CuInSe2 (R-3m), +3% isotropic strain within the (0001) plane | HISS | E_strain: 15.46 meV/atom | mean biaxial stress (tension positive): 3.905 GPa
Pb3Sn2SeTe4 (I4mm), +1.2% [100] uniaxial strain | LDA | E_strain: 0.754 meV/atom | σ (uniaxial, tension positive): 0.622 GPa
ordered In0.5Ga0.5P0.5As0.5 (Pmm2), +0.8% isotropic strain within the (001) plane | PET-OMAD-S (machine-learned potential) | E_strain: 0.855 meV/atom | mean biaxial stress (tension positive): 0.699 GPa
Ni3InSnS2 (R-3m), +1.5% biaxial strain parallel to (0001), zero out-of-plane strain | PET-MAD-S 1.6 (machine-learned potential) | E_strain: 3.586 meV/atom | mean biaxial stress (tension positive): 2.275 GPa
Mg2BrI3 (Pm), +1.5% uniaxial strain along [010] | rVV10 | E_strain: 0.897 meV/atom | σ (uniaxial, tension positive): 0.593 GPa
tetragonal KN3, -3% [100] uniaxial strain, lateral dimensions fixed | PET-OMAD-S (machine-learned potential) | E_strain: 2.238 meV/atom | σ (uniaxial, tension positive): -1.511 GPa
cubic perovskite CsPbCl3, +3% [110] uniaxial strain | PET-OMAD-S (machine-learned potential) | E_strain: 1.525 meV/atom | σ (uniaxial, tension positive): 0.448 GPa
rock-salt ZnO (Fm-3m), strained +1.8% in shear between [110] and [001] | r²SCAN | E_strain: 0.900 meV/atom | τ: 1.633 GPa
Ga3P2As (P3m1), -1.5% isotropic strain within the (0001) plane | PBEsol+D3(BJ) | E_strain: 5.787 meV/atom | mean biaxial stress (tension positive): -3.009 GPa
monoclinic MgWO4, strained +3.38% in shear between [100] and [010] | PET-OMat-S+D3(BJ) (machine-learned potential) | E_strain: 2.585 meV/atom | τ: 2.201 GPa
Mg2In4AlZnSn4 (I222), -1.5% biaxial strain parallel to (010), zero out-of-plane strain | PET-MAD-S 1.6 (machine-learned potential) | E_strain: 3.387 meV/atom | mean biaxial stress (tension positive): -1.539 GPa
ordered Cd0.25Hg0.75Te (Pmn21), -2.25% isotropic strain within the (001) plane | Stillinger-Weber (force field) | E_strain: 7.851 meV/atom | mean biaxial stress (tension positive): -1.688 GPa
MgGaAlSeS2Te (P1), -0.8% isotropic strain within the (001) plane | r²SCAN | E_strain: 0.481 meV/atom | mean biaxial stress (tension positive): -0.387 GPa
SrLi2SiTe4 (I-42m), +1.6% isotropic strain within the (001) plane | PBEsol+D3(BJ) | E_strain: 2.974 meV/atom | mean biaxial stress (tension positive): 1.077 GPa
c-BP, -2.4% isotropic strain within the (111) plane | PBEsol | E_strain: 21.09 meV/atom | mean biaxial stress (tension positive): -12.06 GPa
Ta2GaC MAX phase, -2.4% isotropic strain within the (0001) plane | SevenNet-l3i5 (machine-learned potential) | E_strain: 12.02 meV/atom | mean biaxial stress (tension positive): -5.617 GPa
CsK2ScP2O8 (P-3m1), +2.4% [11-20] uniaxial strain | r²SCAN | E_strain: 3.483 meV/atom | σ (uniaxial, tension positive): 3.165 GPa
β-AuSe (C2/m), +1.5% uniaxial strain along [001] | r²SCAN+D3(BJ)-ATM+SOC | E_strain: 0.431 meV/atom | σ (uniaxial, tension positive): 0.387 GPa
TaP (I41md), +1.6% [110] uniaxial strain, lateral dimensions fixed | HSE06 | E_strain: 5.941 meV/atom | σ (uniaxial, tension positive): 7.462 GPa
Ca2SnGeSe4 (P2/m), -2.25% biaxial strain in the (001) plane | LDA | E_strain: 6.919 meV/atom | mean biaxial stress (tension positive): -2.070 GPa
Pb2CdSnS4 (P4mm), +1% biaxial strain in the (001) plane | PBEsol | E_strain: 1.881 meV/atom | mean biaxial stress (tension positive): 1.386 GPa
Na3H2At (I4/mmm), -1% isotropic strain within the (001) plane | PBEsol | E_strain: 0.799 meV/atom | mean biaxial stress (tension positive): -0.581 GPa
rock-salt GaTe (Fm-3m), strained +4.5% in shear between [001] and [110] | PET-MAD-S 1.6 (machine-learned potential) | E_strain: 4.079 meV/atom | τ: 1.144 GPa
TiSn2Pt2Se10 (P3m1), +2.4% uniaxial strain along [1-100], other dimensions held | r²SCAN+rVV10 | E_strain: 5.238 meV/atom | σ (uniaxial, tension positive): 3.029 GPa
La3CuSnSe7 (P63), -1.2% isotropic strain within the (0001) plane | r²SCAN | E_strain: 1.319 meV/atom | mean biaxial stress (tension positive): -0.641 GPa
GaS (R3m), -1.5% isotropic strain within the (0001) plane | r²SCAN+D3(BJ) | E_strain: 5.060 meV/atom | mean biaxial stress (tension positive): -2.448 GPa
NaYRuH6 (F-43m), -2.4% isotropic strain within the (111) plane | PBEsol | E_strain: 5.312 meV/atom | mean biaxial stress (tension positive): -3.976 GPa
Ta3N5 (Cmcm), +6.75% shear strain between [001] and [010] | PET-OMat-S+D3(BJ) (machine-learned potential) | E_strain: 21.89 meV/atom | τ: 8.119 GPa
Cr2Hf2C3 (R3m), +1% biaxial strain in the (10-10) plane | PET-OMat-S (machine-learned potential) | E_strain: 2.744 meV/atom | mean biaxial stress (tension positive): 3.473 GPa
CuInSnTeSe3 (P1), +2.4% [010] uniaxial strain | PBEsol | E_strain: 1.230 meV/atom | σ (uniaxial, tension positive): 0.667 GPa
Cd3ZnSTe3 (R3m), +3% biaxial strain in the (11-20) plane | r²SCAN | E_strain: 13.59 meV/atom | mean biaxial stress (tension positive): 2.307 GPa
15R-ZnS, +0.8% isotropic strain within the (0001) plane | r²SCAN | E_strain: 1.238 meV/atom | mean biaxial stress (tension positive): 1.254 GPa